First-principles data

When Ti2Pb3O7 in Cmc21 is calculated with HSE06, the computed band gap is 3.56 eV. We ran r²SCAN on the (010) surface of EuCuIn4 in Cmcm (ending in half a plane of In over In) and found that its Δz of surface In (positive away from the slab center) is -0.15 Å.